formula, space group, case, theory, remark, result
triclinic lithium tungsten oxide (Li4WO5), "P-1, no. 2", tantalum incorporated on the tungsten sublattice, r2SCAN with HSE06 band edges, -, transition level above valence band (0/-1) 1.48 eV; transition level below conduction band (0/-1) 3.58 eV
Ca5SeS4, C2/m, "N on S's site, site 4i at 0.2 0 0.3", HSE06, -, transition level above valence band (+2/0) 0.65 eV; transition level below conduction band (+2/0) 2.58 eV; transition level above valence band (0/-1) 1.22 eV; transition level below conduction band (0/-1) 2.01 eV
As2Se3, P-1, "F on Se's site, site 2i at 0.32 0.78 0.89", HSE06, -, transition level above valence band (+1/-1) 0.83 eV; transition level below conduction band (+1/-1) 1.08 eV
rhombohedral sodium erbium sulfide (NaErS2), "R-3m, no. 166", iron incorporated on the erbium sublattice, r2SCAN with HSE06 band edges, 4f levels left out, transition level above valence band (+2/+1) 0.13 eV; transition level below conduction band (+2/+1) 3.13 eV; transition level above valence band (+1/0) 0.39 eV; transition level below conduction band (+1/0) 2.87 eV; transition level above valence band (0/-1) 1.76 eV; transition level below conduction band (0/-1) 1.49 eV
2H-WSe2, P63/mmc, Sc on W's site, HSE06, further charges may be stable, transition level above valence band (0/-1) 0.46 eV; transition level below conduction band (0/-1) 1.06 eV; transition level above valence band (-1/-2) 0.90 eV; transition level below conduction band (-1/-2) 0.62 eV
cubic ordered Cd0.875Zn0.125Te, "F-43m, no. 216", lithium incorporated on the zinc sublattice, DD-RSH-CAM, -, transition level above valence band (0/-1) 0.08 eV; transition level below conduction band (0/-1) 1.93 eV
La2(SeO3)3, Pnma, La vacancy, r2SCAN with HSE06 band edges, further charges may be stable, transition level above valence band (-1/-3) 1.93 eV; transition level below conduction band (-1/-3) 3.12 eV
9R-BaSiO3, -, "phosphorus incorporated on the silicon sublattice, Wyckoff position 3b at (0, 0, 0.5)", HSE06, -, transition level above valence band (+1/-1) 4.25 eV; transition level below conduction band (+1/-1) 1.06 eV
Mg3ZnO4, Pmmm, Li on Zn's site, DD-RSH-CAM, further charges may be stable, transition level above valence band (+1/0) 0.93 eV; transition level below conduction band (+1/0) 5.87 eV; transition level above valence band (0/-1) 1.06 eV; transition level below conduction band (0/-1) 5.73 eV
monoclinic K2AgAs3Se6, "P21/c, no. 14", arsenic on the silver site, r2SCAN+rVV10 with HSE06 band edges, further charges may be stable, transition level above valence band (+2/0) 0.66 eV; transition level below conduction band (+2/0) 1.48 eV
monoclinic Cd2(SO4)(OH)2, "C2/c, no. 15", oxygen self-interstitial, HSE06, -, transition level above valence band (+1/0) 1.24 eV; transition level below conduction band (+1/0) 3.34 eV; transition level above valence band (0/-2) 3.38 eV; transition level below conduction band (0/-2) 1.20 eV
B1 PbS, -, iron incorporated on the lead sublattice, r2SCAN+rVV10 with HSE06 band edges, -, transition level above valence band (+1/0) 0.41 eV; transition level below conduction band (+1/0) 0.39 eV
tetragonal Al2SiTe, "I-42d, no. 122", vacant aluminum site, r2SCAN+rVV10 with HSE06 band edges, -, transition level above valence band (+1/-1) 0.44 eV; transition level below conduction band (+1/-1) 1.14 eV; transition level above valence band (-1/-2) 1.23 eV; transition level below conduction band (-1/-2) 0.35 eV
TbPO4, I41/amd, interstitial O, r2SCAN with HSE06 band edges, 4f levels left out, transition level above valence band (+1/0) 1.07 eV; transition level below conduction band (+1/0) 6.81 eV; transition level above valence band (0/-1) 3.76 eV; transition level below conduction band (0/-1) 4.12 eV; transition level above valence band (-1/-2) 3.88 eV; transition level below conduction band (-1/-2) 4.00 eV
β-K2CO3, C2/c, "Cl on O's site, site 8f at 0.17 0.4 0.69", HSE06, -, transition level above valence band (+1/0) 2.95 eV; transition level below conduction band (+1/0) 2.84 eV; transition level above valence band (0/-1) 3.57 eV; transition level below conduction band (0/-1) 2.22 eV
BaMg2P2, P-3m1, Ho on Ba's site, r2SCAN+rVV10 with HSE06 band edges, 4f levels left out, transition level above valence band (+1/0) 1.76 eV; transition level below conduction band (+1/0) 0.03 eV